Computed values

Zn2SeTe in No. 156
functional: Stillinger-Weber (force field)
volume of the unit cell: 102.6 Å³
number of formula units Z: 1

Cu2CaP2 in No. 139
functional: r2SCAN meta-GGA
volume of the unit cell: 155.2 Å³
number of atoms in the cell: 10